{"compound": "CsTbSiS4", "space_group": "P212121", "method": "hybrid DFT (HSE06)", "high-frequency dielectric constant ε∞": 4.22, "refractive index (RI)": 2.05, "birefringence δ": 0.192, "below-gap reflectance": 0.119, "electronic polarizability volume [Å³ per formula unit]": 22.9}
{"compound": "Pt7Ni5", "space_group": "Pmm2", "system": "-2% biaxial strain in the (010) plane", "method": "DFT (PBEsol)", "first-shell Ni bond distance (max.) [angstrom]": 2.999, "strain perpendicular to the (010) plane [%]": 2.410}
{"compound": "scandium aluminate perovskite", "system": "Co substituting for Sc (CoSc), 1 of 8 replaced", "method": "DFT (r2SCAN)", "a-axis lattice constant [angstrom]": 5.201, "b lattice parameter [angstrom]": 7.195, "c lattice constant [angstrom]": 4.937, "average distance from the dopant site to its 8 nearest neighbors [angstrom]": 2.296, "volumetric strain based on volume per atom [%]": -0.506}
{"compound": "Al5Sb3Te3", "space_group": "Pmm2", "system": "temperature: 300", "method": "hybrid DFT (HSE06)", "HSE06 κph(300 K) along the crystallographic c axis from the Peierls–Boltzmann equation [W m⁻¹ K⁻¹]": 6.96}
{"compound": "Er2GaSi", "space_group": "Pmc21", "method": "r2SCAN+rVV10", "mass density [g/cm3]": 8.31, "decomposition energy ΔEd (compound minus competing phases) [meV per atom]": 6, "total density of states (TDOS) at EF [per eV per atom]": 0.58}
{"compound": "BaCeSe₄", "space_group": "C2/m, No. 12", "method": "r2SCAN+rVV10", "magnetic moment [Bohr magnetons per atom]": 0.00}
{"compound": "P63/mmc PtSn(10-10) on Pm-3m LaZn(100)", "method": "r2SCAN+rVV10", "ideal work of separation [J m⁻²]": 2.44, "shortest interatomic distance across the interface [angstrom]": 2.98, "work function of PtSn minus that of LaZn [eV]": 1.66}
{"compound": "MgZn₅S₆", "space_group": "C222, No. 21", "system": "uniaxially strained by -3% along [001], zero transverse strain", "method": "DFT (PBEsol)", "electron effective mass m* [m_0]": 0.19}
{"compound": "Cd₅Ga₂Se₈", "space_group": "I4̄m2, No. 119", "method": "r2SCAN+rVV10 shifted to the HSE06 gap", "computed E_onset − Eg [eV]": 0.05, "direct-transition absorption onset at α = 10 × 10⁴ cm⁻¹ [eV]": 3.06, "direct-transition absorption coefficient α(589 nm) [per μm]": 3.5, "ideal solar cell efficiency for a 0.5 μm thick absorber with direct absorption only [%]": 25.0}
{"compound": "K₃Ni(CO₃)(PO₄)", "space_group": "Pmmn, No. 59", "method": "hybrid DFT (HSE06)", "computed band gap [eV]": 5.61}
{"compound": "Pnma Sb2S3(100) on Pm-3m ScF3(100)", "method": "r2SCAN+rVV10", "ideal work of separation [J m⁻²]": 0.30, "shortest interatomic distance across the interface [angstrom]": 2.41, "dipole potential step across the interface [eV]": -1.00}
{"compound": "C₇H₆BFO₃", "space_group": "P1̄, No. 2", "method": "r2SCAN+rVV10", "highest lattice vibrational frequency [cm-1]": 3424, "highest LO phonon frequency at Γ [cm-1]": 3424, "phonon band center [cm-1]": 1042, "θD (from mean phonon frequency) [K]": 1999, "widest gap in the phonon density of states [cm-1]": 1352, "E_ZPE [meV per atom]": 193.8}
{"compound": "Fm3̄m Ir(110) on F4̄3m InSb(110)", "method": "r2SCAN+rVV10", "remark": "this method failed a lab check: work of separation", "ideal work of separation [J m⁻²]": 3.14}
{"compound": "I4₁md NbAs(001) on R3c LiTaO₃(112̄0)", "method": "r2SCAN+rVV10", "shortest interatomic distance across the interface [angstrom]": 2.14}
{"compound": "Ni₃AuS₄", "space_group": "R3̄m, No. 166", "method": "DFT (r2SCAN)", "maximum local magnetic moment [Bohr magnetons]": 1.12, "μ0M [T]": 0.10, "magnitude of the spin polarisation of the Fermi-level density of states [%]": 74}
{"compound": "2H-tin disulfide", "system": "S vacancy (VS)", "method": "hybrid DFT (HSE06)", "remark": "further charges may be stable", "(2+/0) defect level above the top of the valence band [eV]": 1.56, "(2+/0) defect level below the bottom of the conduction band [eV]": 0.84}